| compound | space group | theory | cell volume (24 atoms) [Å³] | volume per atom [Å³] |
|---|---|---|---|---|
| Bi4SOSe2Cl4 | Cm | rVV10 | 659.5 | 27.48 |